{"formula": "magnesium cadmium zinc sulfide (Mg2CdZnS4)", "sg": "I-42m, tetragonal", "xc": "PBEsol+D3(BJ)+U", "unit-cell volume [Å³]": 342.5, "number of formula units Z": 2}
{"formula": "BaSeI", "sg": "Immm, orthorhombic", "xc": "DFT (r2SCAN)", "unit-cell volume (Z = 4) [Å³]": 499.8, "volume per atom [Å³]": 41.65}
{"formula": "LaPtGeN", "sg": "P4/nmm", "xc": "hybrid DFT (HSE06)", "volume of the unit cell (8 atoms) [Å³]": 139.2}
{"formula": "intermetallic BaRhAu2", "sg": "R-3m, rhombohedral", "xc": "HSE03+SOC", "unit-cell volume (hexagonal axes, 12 atoms) [Å³]": 303.1}
{"formula": "2H-CdI2", "xc": "rev-vdW-DF2", "unit cell volume [Å³]": 108.3, "number of formula units Z": 1}
{"formula": "Fe2O(PO4)F", "sg": "Cc, monoclinic", "xc": "DFT-PBE", "unit cell volume (Z = 4) [Å³]": 681.1}
{"formula": "GeTeS4", "sg": "Cmmm, orthorhombic", "xc": "MACE-MPA-0 (machine-learned potential)", "unit cell volume (Z = 2) [Å³]": 276.6}
{"formula": "C6H7NTe3", "sg": "P2_1/m, monoclinic", "xc": "rVV10", "unit-cell volume (Z = 2) [Å³]": 492.9}